Within r²SCAN, Nb2B in I4/mcm, tetragonal is found to have an atomic volume of 13.7 Å^3/atom. As on Sb's site in half-Heusler ScPtSb in F-43m (in the growth that favours it most) was studied in r2SCAN with HSE06 band edges, where its defect formation energy with EF halfway between the VBM and CBM equals 0.16 eV. YCo2GeC in Cmcm, orthorhombic was studied in r²SCAN, where its net spin moment equals 0.00 μB/atom. Within r²SCAN, RbIn(SeO4)2 in R-3, rhombohedral (at T = 300 K) is found to have a frequency at 90% cumulative lattice thermal conductivity for 100 nm grains of 176 cm-1. Within r²SCAN, Zr6BCl14 in Cmce, orthorhombic is found to have an average QTAIM charge of Zr of 1.98 e, an average QTAIM charge of B of -2.30 e and an average QTAIM charge of Cl of -0.68 e. WN on ZnTe(001) was studied in r2SCAN with HSE06 band edges (remark: this method failed its lab check), where its φBn equals 1.28 eV and its φBp equals 0.67 eV. Within DD-RSH-CAM, a neutral Ca vacancy in CaZnO2 in Pnma (32-atom cell) (remark: doubtful: the moment doesn't fit the electron count, so bands are partly filled on this k-mesh) is found to have a computed largest gap near EF of 2.869 eV, a computed E_LUMO − E_HOMO of 0.000 eV, a total spin magnetic moment of the cell of 1 Bohr magnetons and a highest spin magnetic moment among all atomic sites of 0.392 Bohr magnetons. Mn2NiAl3 in P4/mmm, tetragonal was studied in LAK (remark: doubtful: it includes the strain energy of another functional's geometry), where its formation energy from the elements equals -0.31 eV per atom. ZrNi2Pt in I-4m2, tetragonal was studied in r²SCAN, where its minimum nickel–platinum bond distance d_min equals 2.68 Å and its minimum zirconium–nickel bond distance d_min equals 2.68 Å. Ni2Si3 in P63/mmc, hexagonal was studied in GGA-PBEsol, where its atomic volume equals 12.8 Å^3/atom. HfNi4Cd in F-43m, cubic was studied in DFT-LDA, where its formation energy from the elements equals -0.41 eV per atom. Within HSE, Hf3TiO8 in I-42m, tetragonal is found to have a computed direct band gap of 5.32 eV, a computed band gap including spin-orbit coupling of 5.15 eV and a computed minimum direct band gap with spin-orbit coupling of 5.32 eV. Cu2MnSnTe2Se2 in C2, monoclinic was studied in r2SCAN+rVV10, where its shear modulus G equals 20.1 GPa, its elastic modulus (E) equals 53.9 GPa, its Poisson's ratio ν equals 0.34, its crystal density equals 5.70 g/cm^3, its hydrostatic bulk modulus equals 56.7 GPa and its universal anisotropy equals 0.86. La5Ru2Pd in I4/mcm, tetragonal was studied in r²SCAN, where its optical dielectric constant (real part, 633 nm) equals -4.9 and its imaginary relative permittivity (2nk) at 633 nm equals 25. tetrafluorogermane (GeF4) in I-43m, cubic (at a pressure of 1 GPa) was studied in HSE06+D3, where its lowest optical phonon frequency at Γ (imaginary shown as negative) equals 145.6 cm-1. Sr2LaAu in Amm2 was studied in r²SCAN, where its number of 5d electrons per lanthanum atom in filled states equals 2.5, its occupied La 5d band center relative to the Fermi level equals -1.68 eV, its number of 4f electrons per lanthanum atom in filled states equals 0.1, its occupied La 4f band center relative to the Fermi level equals -2.43 eV, its number of 5d electrons per gold atom in filled states equals 9.6 and its occupied Au 5d band center relative to the Fermi level equals -5.02 eV.